First-principles data

1. CeAg2Ga (Fm-3m): SevenNet-0 (machine-learned potential) lowest optical phonon at the zone centre (negative if imaginary) 80.98 cm⁻¹
2. AuCoSe2 (gold cobalt selenide) (#194): PBEsol lowest optical phonon at the zone centre (negative if imaginary) 25.92 cm⁻¹
3. Cd2Hg2SeTe3 (#160): r2SCAN lowest optical phonon at the zone centre (negative if imaginary) 16.58 cm⁻¹
4. BeZn3Te4 (beryllium zinc telluride) (#160): PBEsol lowest optical phonon at the zone centre (negative if imaginary) 35.76 cm⁻¹, mean electronic relative permittivity 8.608, long-wavelength refractive index (mean over directions) 2.934, birefringence (extraordinary less ordinary index) 0.011